cubic pyrochlore Sc2Ge2O7 was studied in PBEsol, where its volume of the conventional unit cell (88 atoms) equals 888.8 Å³.